Calculations on PbFe3O(PO4)3 in P21/m with r²SCAN+U yield a net spin moment μ_S from a spin-orbit calculation of 5.00 μB per formula unit.
Calculations on the nickel gallium chromium sulfide NiGaCr4S8 in F-43m, No. 216 with r²SCAN and PBEsol+U (remark: signs depend on the cell's orientation) yield a piezoelectric strain coefficient d14 of 0.6 pC/N.